Calculated properties

KCrAs2O7 [P-1] by r2SCAN+U => conventional cell volume (22 atoms) 307.1 Å³
Ti6InSb [Pm-3] by r²SCAN => conventional cell volume (Z = 1) 146.0 Å³, volume per atom 18.25 Å³
Y6PdAl2 [P42/mnm] by r²SCAN => conventional cell volume (18 atoms) 479.0 Å³, volume per atom 26.61 Å³
TiMoN [P3m1] by GGA-PBE => conventional cell volume (Z = 1) 37.03 Å³
rock-salt scandium monosulphide by r²SCAN => conventional cell volume (8 atoms) 141.3 Å³
NiTiWO6 [P312] by r2SCAN+U => conventional cell volume 96.75 Å³, number of formula units Z 1, volume per atom 10.75 Å³
NaRbTeSe [P3m1] by N12-SX => conventional cell volume 152.1 Å³, number of formula units Z 1
Tl3PS4 [Pnma] by GGA-PBE => conventional cell volume (Z = 4) 943.0 Å³
CaLu2HfSe6 [C2/m] by r²SCAN => conventional cell volume 554.8 Å³, number of formula units Z 2, volume per atom 27.74 Å³
Sr2ZnH6 [I4/mmm] by HSE => conventional cell volume 213.0 Å³, number of formula units Z 2
Rb34Sr7S24 [P1] by r²SCAN => conventional cell volume 2421 Å³, number of atoms in the cell 65
Tl2TiO3 [Cmcm] by GGA-PBE => conventional cell volume (24 atoms) 423.6 Å³, volume per atom 17.65 Å³
Al6PAs5 [R3] by HSE => conventional cell volume (hexagonal axes) 807.8 Å³, number of formula units Z 3
BaPd2Si [Pmmn] by r²SCAN => conventional cell volume (8 atoms) 183.1 Å³
δ-titanium(II) hydride [Fm-3m] by GGA-PBEsol => conventional cell volume 84.36 Å³, number of formula units Z 4
BaNiAuAl2 [P4/nmm] by GGA-PBE => conventional cell volume 212.7 Å³, number of atoms in the cell 10
GeSi4C4Sn [I-4] by PET-OMat-S (machine-learned potential) => conventional cell volume 267.2 Å³, number of formula units Z 2
CrSO4·5H2O [P-1] by r2SCAN+U+rVV10 => conventional cell volume (42 atoms) 360.4 Å³
Pb4SnS4Se [R-3m] by GGA-PBEsol => conventional cell volume (hexagonal axes) 773.9 Å³, number of formula units Z 3
Cs2NiH4 [I4/mmm] by MACE-MPA-0 (machine-learned potential) => conventional cell volume 335.9 Å³, number of formula units Z 2, volume per atom 23.99 Å³
Ru2FeAl [Fm-3m] by r²SCAN => conventional cell volume 209.4 Å³, number of atoms in the cell 16
LaNi4Pt [Cmmm] by r²SCAN => conventional cell volume 178.6 Å³, number of formula units Z 2
Sr3CaS2O2 [P4/mmm] by SG4 => conventional cell volume 173.6 Å³, number of formula units Z 1
Al4B3Sb7 [Imm2] by r²SCAN => conventional cell volume (28 atoms) 681.2 Å³, volume per atom 24.33 Å³